First-principles data

r2SCAN with spin–orbit coupling gives holes in RhPSe (space group P213) (remark: The undoped crystal's own electrons and holes change the coefficient by 10 μV/K or more up to 10¹⁸ per cm³ at 900 K, and the second set's often at heavier doping and lower temperature too. Those values hang on the gap, and on giving electrons and holes the same relaxation time. r2SCAN usually makes a gap too narrow. HSE06 gives these bands a gap of 1.79 eV) a S (900 K, doping 1e+18 cm⁻³) of 714 uV/K, a S (900 K, doping 1e+19 cm⁻³) of 537 uV/K, a S (900 K, doping 1e+20 cm⁻³) of 340 uV/K and a S (900 K, doping 1e+21 cm⁻³) of 160 uV/K.
r2SCAN+rVV10 shifted to the HSE06 gap predicts that RbNaCdTe2 (rubidium sodium cadmium telluride) (space group I-4m2) has a calculated energy difference ΔE (absorption onset minus band gap) of 0.09 eV, a direct absorption onset at α = 10 μm⁻¹ of 2.87 eV, a linear absorption coefficient (direct transitions, 589 nm) of 1.7 per μm and a limiting efficiency of a 0.5-micrometre-thick solar cell based on the direct absorption spectrum of 22.4 %.
r2SCAN+U+rVV10 gives RbPbCoCl5 (rubidium lead cobalt chloride) (space group C2/c) an electric field gradient V_zz at Rb of 4.40 ×10²¹ V/m², a η_Q(Rb) of 0.54, an unsigned quadrupole coupling constant (QCC) of Rb of 14.2 MHz, a Rb NQR frequency ν_NQR (highest line) of 7.44 MHz, an electric field gradient V_zz at Pb of -22.1 ×10²¹ V/m² and a η_Q(Pb) of 0.21.
Measurements on CaGa2Se4 (BaIn2Se4 type, Fddd) find a density of 4.68 g/cm³ (directly measured density). r2SCAN+rVV10 predicts that CaGa2Se4 (calcium gallium selenide) (space group I422) has a formation energy relative to the convex hull of 34 meV/atom, a cohesive energy (E_coh) of 3.86 eV atom⁻¹ and a mass per unit volume of 4.74 g/cm³.
r²SCAN predicts that Pd5Au2In intermetallic (space group I4/mmm) has an imaginary part of the interband dielectric function at 0.5 eV of 72, an imaginary part of the interband dielectric function at 0.75 eV of 89, an imaginary part of the interband dielectric function at 1 eV of 50, an imaginary part of the interband dielectric function at 1.25 eV of 31, an imaginary part of the interband dielectric function at 1.5 eV of 24 and an imaginary part of the interband dielectric function at 2 eV of 17.
r2SCAN+rVV10 predicts that BaTiS3 (space group P21/m) has a 5p-projected electron count per Ba site in the occupied bands of 6.0, a mean energy of the filled barium 5p states measured from the valence band edge of -12.54 eV, a 3d-projected electron count per Ti site in the occupied bands of 2.7, a 3p-projected electron count per S site in the occupied bands of 4.9 and a mean energy of the filled sulfur 3p states measured from the valence band edge of -2.24 eV.
r²SCAN predicts that Ta (space group Pm-3n) has a lightness (L*) of 81, an a* value of 0.00, a colour coordinate b* of 5 and a CIELAB chroma of 5.
r²SCAN predicts that CdCu2GeSSe3 (space group Cm) (under 2 GPa pressure) has a minimum optical phonon frequency ω_min at the Γ point (imaginary modes negative) of 46.16 1/cm.
r2SCAN with HSE06 band edges gives N on O's site in PdB2O4 (space group I-42d) (site 16e at 0.07 0.66 0.25) a number of unpaired electrons in the +1 charge state of 0.00, a number of unpaired electrons in the 0 charge state of 1 and a number of unpaired electrons in the -1 charge state of 0.00.
r²SCAN predicts that Ti3V2MoB12 (titanium vanadium molybdenum boride) (space group P6/mmm) has a mass per unit volume of 5.25 g/cm³, a decomposition energy ΔE_d (compound minus competing phases) of 27 meV/atom, a cohesive energy (E_coh) of 6.60 eV atom⁻¹ and a D(E_F) of 0.31 per eV per atom.
GGA-PBEsol predicts that LuScPd4Ag4 intermetallic (space group Amm2) has a G of 61 GPa and an elastic modulus of 159 GPa.
r²SCAN gives Li2GaGeS4 (space group Pmn21) a closest Ga–S contact distance of 2.28 Å, a closest Ge–S contact distance of 2.30 Å and a closest Li–S contact distance of 2.43 Å.
HSE06 with spin–orbit coupling predicts that the AlxGa1−xAs (x = 0.3125)/AlAs1−xPx (x = 0.625) heterojunction grown on Al0.3125Ga0.6875As(001) has a conduction band offset of the second layer with respect to the first layer of -0.425 eV, a valence band offset of the first layer with respect to the second layer of 0.598 eV, a calculated band gap E_g of the first layer of 1.713 eV and a calculated band gap E_g of the second layer of 1.886 eV.
r2SCAN+rVV10 gives Na4Sn2Bi5 intermetallic (space group P2/m) a calculated band-gap energy of 0.00 eV.
r2SCAN with spin–orbit coupling predicts that HgCdS4C4N4 (space group I-4) has a SOC-induced valence-band spin splitting of 7 meV and a conduction-electron spin splitting of 0.00 meV.
r2SCAN+rVV10 gives CrGeSe3 (space group R-3) (temp. 600 K) a phonon frequency below which 50% of the heat is carried of 47 1/cm and a phonon frequency below which 90% of the heat is carried of 80 1/cm.
PBE0 predicts that Pt2MoSe5Te (space group Cm) (-0.75% axial strain in the [010] direction) (remark: doubtful) has a calculated lowest direct bandgap of 1.041 eV.
r²SCAN predicts that Ba2CaPd3O6 (barium calcium palladium oxide) (space group Fmmm) has a calculated dE_g^dir/d ln V of 0.04 eV and a bulk modulus (K) of 86.0 GPa.
HSE06 predicts that TiCsSbO4 (space group P21/m) has a calculated minimum direct energy gap of 4.41 eV, a calculated E_gap with SO coupling of 4.32 eV and a calculated direct band gap with SOC of 4.41 eV.
r²SCAN gives Sr4GaNbO8 (space group P21/c) a conduction-band effective mass of 1.80 m0.
r²SCAN gives Zr3NiCu2 (space group Cmmm) an electric field gradient V_zz at Ni of -1.78 ×10²¹ V/m², a η_Q(Ni) of 0.43, an unsigned quadrupole coupling constant (QCC) of Ni of 6.97 MHz, a Ni NQR frequency ν_NQR (highest line) of 3.59 MHz, an electric field gradient V_zz at Cu of -0.27 ×10²¹ V/m² and a η_Q(Cu) of 0.20.
HSE06 gives Tl5USe4 (thallium uranium selenide) (space group C2/m) a calculated band-gap energy of 0.00 eV.
r²SCAN predicts that Mg3Rh4Ge (space group I4/mmm) has an electric field gradient V_zz at Rh of 1.34 ×10²¹ V/m², a η_Q(Rh) of 0.77, an electric field gradient V_zz at Ge of 0.80 ×10²¹ V/m², a η_Q(Ge) of 0.00, an unsigned quadrupole coupling constant (QCC) of Ge of 3.80 MHz and a Ge NQR frequency ν_NQR (highest line) of 0.633 MHz.
When In2S3 (β, I41/amd) is measured, the electronic permittivity is 6.5 (300 K, n-type). When In2S3 (γ, P-3m1) is measured, the refractive index is 3.06 (300 K, As-doped). r²SCAN gives In2S3 (indium sulfide) (space group Fddd) a high-frequency dielectric constant of 7.17, an ε_ion of 17.4, a n of 2.68, a double refraction of 0.050, a sub-gap reflectivity R of 0.208 and an optical polarizability of 18.5 Å³ per formula unit.
r²SCAN predicts that melilite-type ZnBa2Ge2O7 (gap: HSE06, wavelength: 589, thickness: 500) has a calculated Kane parameter E_p for the transition across the lowest direct bandgap of 2.77 eV.
r2SCAN with spin–orbit coupling predicts that free carriers (electrons) in Sc2TeSe2 (space group Immm) (remark: The undoped crystal's own electrons and holes change the coefficient by 10 μV/K or more up to 10¹⁹ per cm³ at 900 K, and the second set's often at heavier doping and lower temperature too. Those values hang on the gap, and on giving electrons and holes the same relaxation time. r2SCAN usually makes a gap too narrow. HSE06 gives these bands a gap of 1.16 eV) has a S (900 K, doping 1e+18 cm⁻³) of -285 uV/K, a S (900 K, doping 1e+19 cm⁻³) of -495 uV/K, a S (900 K, doping 1e+20 cm⁻³) of -310 uV/K and a S (900 K, doping 1e+21 cm⁻³) of -136 uV/K.
BEEF-vdW predicts that Fe3Si4 (space group C2/m) (spins ferromagnetic) has a total magnetic moment per atom of 0.54 μB per atom.
TPSS gives Ba2PbTe3 (barium lead telluride) (space group P-3m1) (-2% biaxial strain parallel to (0001)) a harmonic mean of the directional hole effective masses of 0.679 m0.
r2SCAN+rVV10 gives CsTmZnSe3 (cesium thulium zinc selenide) (space group Cmcm) a B/G of 1.49, a v_l of 3.17 km s⁻¹, a sound velocity v_T (shear mode) of 1.89 km s⁻¹, an average sound velocity of 2.09 km s⁻¹, a Debye temperature of 203 K and a minimum phonon thermal conductivity of 0.41 W/(m·K).
HSE06 predicts that K4ZnBi2 intermetallic (space group C2221) has a calculated band-gap energy of 0.98 eV.
r²SCAN gives CsPdS2O8 (space group C2/m) a valence-band separation E_v1 − E_v2 within the VBM spin channel of 0.20 eV.
r2SCAN+rVV10 predicts that ordered Mg0.5Zn0.5S (space group Pna21) (temperature: 300) has a lattice thermal conductivity along the most conductive direction at 300 K (BTE, r2SCAN) of 13.68 W/(m·K), a κ_L (avg., isotopically pure, 300 K, r2SCAN-BTE) of 12.98 W/(m·K), a τ_4ph⁻¹/τ_tot⁻¹ for heat-carrying modes (r2SCAN-BTE, T = 300 K) of 9.0 %, a MFP below which phonons contribute 50% of κ_lat at 300 K (r²SCAN, BTE) of 176.3 nm, an a-axis lattice thermal conductivity at 300 K (r2SCAN, phonon BTE) of 11.71 W/(m·K) and a lattice thermal conductivity along the b axis at 300 K (BTE, r2SCAN) of 12.32 W/(m·K).